compound & symmetry & theory & formation energy [eV/atom] \\
\hline
Nb3C2 & P4/mbm, tetragonal & AM05 & -0.27 \\